Calculated properties

Formula & Space group & Theory & Shear elastic modulus [GPa] & Young's modulus [GPa] & Poisson's ratio σ & ρ [g cm⁻³] & B [GPa] & Universal elastic anisotropy index \\
\hline
tetragonal Mg$_{4}$Pd$_{15}$Bi & P4/mmm, tetragonal & DFT-r2SCAN & 41.3 & 113 & 0.37 & 10.1 & 144 & 1.7 \\
Zr2PtCu & P21/m & DFT-r2SCAN & 42.1 & 115 & 0.37 & 9.96 & 146 & 4.6 \\